Simulation summary

compound  symmetry  system  functional  result
Zr2CoSi2  C2/m  -  r²SCAN  shear modulus of elasticity 106 GPa; tensile modulus 261 GPa; Poisson's coefficient ν 0.23; theoretical density 6.18 g/cm3; hydrostatic bulk modulus 160 GPa; universal anisotropic index 0.15
Na4Ga3Ge3O12Br  P-43n  -  r²SCAN  per-axis rms displacement of Na atoms from equilibrium at 298 K 0.133 Å; per-axis rms displacement of Ga atoms from equilibrium at 298 K 0.092 Å; per-axis rms displacement of Ge atoms from equilibrium at 298 K 0.088 Å; per-axis rms displacement of O atoms from equilibrium at 298 K 0.117 Å; per-axis rms displacement of Br atoms from equilibrium at 298 K 0.158 Å
Pr2Ta2O7Cl2  C2/m  at 600 K  r²SCAN  wavenumber below which modes carry 50% of the heat in a polycrystal with 100 nm grains 82 cm-1; wavenumber below which modes carry 90% of the heat in a polycrystal with 100 nm grains 353 cm-1
C4H6Cl2N2OV  P-1  -  r²SCAN+rVV10  electron effective mass along a 8.1 m₀
Zr4BiAsP2  P-6m2  -  r²SCAN  unscreened free-carrier plasma energy ħω_p 2.39 eV; minimum unscreened plasma energy over polarizations 1.76 eV; energy of the lowest-lying plasmon 18.32 eV; opaque-surface solar absorptance α_sol 46 %; daylight transmission at 10 nm thickness 24 %; hyperbolic bandwidth 0.00 eV
Nb3Ge  I-4  -  r²SCAN  real permittivity ε′ at 633 nm 0.58; ε2 at 633 nm 26
LiGdO2  Pnma  -  HSE  computed Eg 5.96 eV
1T-TiTe2  P-3m1  -  r²SCAN+rVV10  unscreened free-carrier plasma energy ħω_p 2.75 eV; minimum unscreened plasma energy over polarizations 1.92 eV; energy of the lowest-lying plasmon 17.73 eV; opaque-surface solar absorptance α_sol 55 %; daylight transmission at 10 nm thickness 44 %; hyperbolic bandwidth 0.00 eV
RhSbS3  P2_1/m  nanosheet, 3 layers  PET-MAD-S 1.6+D3(BJ) (machine-learned potential)  cleavage energy Ecl 0.40 J/m^2
Sr3La  P-6m2  -  r²SCAN  g(EF) 0.40 per eV per atom
Al2SnSi2  P-3m1  -  r²SCAN  formation energy from the elements 0.19 eV per atom
ferroelectric LiTaO3  R3c  interstitial N, in the growth that favours it most  r²SCAN with HSE06 band edges  formation energy at the VBM for charge state -3 16.82 eV